Simulation summary

AgVO8I2 (space group Pccn) was studied in HSE06, where its E_f equals -0.79 eV atom⁻¹.